Q: What does DFT (r2SCAN) give for Al2Ru3Sn in No. 123?
A: The reflectance (λ = 450 nm) is 45 %, the reflectance (λ = 550 nm) is 38 %, the reflectance (λ = 633 nm) is 30 % and the reflectance (λ = 650 nm) is 29 %.

Task: estimate the DFT (r2SCAN) result for Cu_{i} in yttrium carbodiimide (Y2(CN2)3) in No. 12 (remark: in a cell of 22 atoms, may include the filling of a band).
Answer: E_bind (single Cu interstitial) -2.35 eV

Q: What does r2SCAN shifted to the HSE06 gap + spin-orbit coupling give for At2Cd in No. 164?
A: The refractive index n (λ → ∞) is 2.63, the optical permittivity ε_opt is 6.90, the index of refraction n for 589 nm light is 3.03, the long-wavelength birefringence is 0.046, the birefringence at 589 nm is 0.011 and the optical absorption edge at 1 μm⁻¹ (direct transitions only) is 1.59 eV.

Task: estimate the DFT (r2SCAN) result for Ga2Sr5Zn5 in No. 12.
Answer: reflectance dip wavelength 460 nm and reflectivity at the dip 47 %